[HSE12s] Y6Si2AsTe3 (P-1): mean density of states in a window of roughly ±0.4 eV centred on EF = 0.197 states/eV per atom
[GGA-PBEsol] MoN (P6_3/mmc), La_Mo center (site 1 of 2), 1/16 substitution: mean density of states in a window of roughly ±0.4 eV centred on EF = 0.413 states/eV per atom
[vdW-DF-cx] ZrTi7Au2Ag2 (I4mm), (001)-plane biaxial strain: +1.5%: mean density of states in a window of roughly ±0.4 eV centred on EF = 0.772 states/eV per atom
[r2SCAN+rVV10] Au4InSn2 (Pbam), Zn substituting for In, 1 in 4 (remark: doubtful): mean density of states in a window of roughly ±0.4 eV centred on EF = 0.285 states/eV per atom
[GGA-PBEsol] Zr7W6O30 (P3): mean density of states in a window of roughly ±0.4 eV centred on EF = 0.199 states/eV per atom, Hill-averaged shear modulus GH = 60.43 GPa, E_Hill = 151.9 GPa, C11 = 180.5 GPa, C12 = 87.66 GPa, C13 = 56.83 GPa
[DFT-LDA] Fe5S4 (I4/m): mean density of states in a window of roughly ±0.4 eV centred on EF = 1.127 states/eV per atom, spin polarization near EF = -32.72 %, maximum site-projected spin moment = 2.422 μB
[mTASK] La2FeIrPd2Sb4 (P4mm), 1/1 SL: mean density of states in a window of roughly ±0.4 eV centred on EF = 0.517 states/eV per atom
[optPBE-vdW] CaLa3Se4 (Cmmm): mean density of states in a window of roughly ±0.4 eV centred on EF = 0.578 states/eV per atom